cubic ZrCuAgZn (F4̄3m, cubic) by r²SCAN => 4d-projected local density of states at the Fermi level per eV per zirconium atom 0.82, 3d-projected local density of states at the Fermi level per eV per copper atom 0.10, 4d-projected local density of states at the Fermi level per eV per silver atom 0.053, 3d-projected local density of states at the Fermi level per eV per zinc atom 0.007
tetragonal Hf₄ZnP (I422, tetragonal) by SevenNet-0 (machine-learned potential) => lowest zone-center optical phonon frequency (negative if imaginary) 67.83 cm^-1
monoclinic C₅H₉Br₃O₂ (P2₁/m, monoclinic) by r2SCAN+rVV10 => ΔE_hull 257 meV atom⁻¹, atomization energy per atom 3.91 eV atom⁻¹, volumetric mass density 2.59 g/cm³
In8Al (I4/mmm) by PBEsol => lowest zone-center optical phonon frequency (negative if imaginary) 23.92 cm^-1
trigonal PtAu₂Sb₆ (P3̄1m, trigonal) by r2SCAN+rVV10 => average QTAIM charge of Pt -0.83 e, average QTAIM charge of Au -0.67 e, average QTAIM charge of Sb 0.36 e
Ir5CuZn6 (Cmmm) by r²SCAN => calculated VBM–CBM gap 0.00 eV
LaTiₓY₁₋ₓO₃ (x = 0.25) (Pnma, orthorhombic), configurationally random alloy by r2SCAN+U => E_f -3.76 eV atom⁻¹
tetragonal Cs₅AuO₂Te (P4/mmm, tetragonal), -0.75% [001] uniaxial strain by PBEsol => V/N 37.5 Å³/atom
rhombohedral Y₃Rh₈Sn (R3m, rhombohedral) by r²SCAN => Re ε_r at 633 nm wavelength -16, ε_2 at 633 nm 28
trigonal BaTaVO₆ (P3, trigonal) by r²SCAN => n_o 2.166, refractive index for polarisation parallel to the c-axis 1.807
orthorhombic ScV₂O₆ (Pnc2, orthorhombic) by r2SCAN+U (remark: the magnetic order is undecided) => maximum on-site magnetic moment 0.71 μB, spontaneous magnetization 0.13 T, energy of the lowest non-ferromagnetic order relative to the ferromagnetic state 0.0 meV per magnetic atom
monoclinic SrHf₄S₈ (C2/m, monoclinic) by r2SCAN+rVV10 => ω_p 2.99 eV, √⟨v_F²⟩ 4.97 ×10⁵ m/s, resistivity–mean free path product (ρλ) 28.4 ×10⁻¹⁶ Ω m², smallest principal plasma frequency 0.17 eV, maximum plasma frequency 3.68 eV, ρλ along the most favorable axis 18.9 ×10⁻¹⁶ Ω m²
NiPt(BO3)2 (R-3) by r2SCAN+U => elastic stiffness C11 403 GPa, elastic stiffness C12 138 GPa, elastic stiffness C13 122 GPa, elastic stiffness C33 220 GPa, elastic stiffness C44 88.6 GPa, elastic stiffness C14 35.9 GPa
monoclinic K₃Na₂PuO₆ (C2/m, monoclinic) by r²SCAN => CBM effective mass 12.00 m0
monoclinic TiMn₂P₁₂ (C2/c, monoclinic) by HSE06 => effective hole mass 3.6 m0, hole effective mass along the lightest direction 2.9 m0, maximum hole effective mass over all directions 6.6 m0, hole DOS mass m_dh 2.5 m0, effective density of states at the valence band edge at 300 K 1e+20 cm^-3
monoclinic Sr₂YWO₆ (C2/m, monoclinic) by r2SCAN+U => energy separation to the next valence band of the same spin 2.37 eV
LaBi(100) covered by Ag(100) by r2SCAN+rVV10 => interfacial work of separation 1.32 J/m2, shortest interatomic distance across the interface 2.96 Å, work function of Ag minus that of LaBi 0.413 eV
tetragonal Cs₂CaI₄ (I4/mmm, tetragonal), -0.8% (001) biaxial strain by HSE06+BSE => ground-state direct-exciton binding energy 0.777 eV, lowest optically allowed excitonic transition energy 4.179 eV, n_BSE(589 nm) 1.988
tetragonal Au₅AgAl (P4/mmm, tetragonal) by r²SCAN => phonon resistivity ρ_ph perpendicular to c at T = 300 K 7.411 micro-ohm cm, c-axis electron-phonon resistivity at 300 K 7.885 micro-ohm cm, e-ph coupling constant 0.369, mean free path of electrons at 300 K 14.87 nm
orthorhombic Ca₂PuTe₃ (Immm, orthorhombic) by r2SCAN+rVV10 => magnetization M 0.00 μB per atom
tetragonal Ba₂Sr₂Pd (P4/mmm, tetragonal) by HSE06 (remark: doubtful: it includes the strain energy of another functional's geometry) => E_f -0.32 eV atom⁻¹
CaLa4Se5 (I4/m) by HSE06 => electronic density of states near the Fermi level (within about 0.4 eV) 0.397 states/eV per atom
GeAsSe(001) covered by In₂O₃(100) by r2SCAN+rVV10 => shortest interatomic distance across the interface 1.80 Å
TiPtGa (P63/mmc) by r²SCAN => shear modulus of elasticity 59.4 GPa, Young's modulus of elasticity 160 GPa, Poisson's coefficient ν 0.34, volumetric mass density 11.3 g/cm³, hydrostatic bulk modulus 162 GPa, A^U 0.69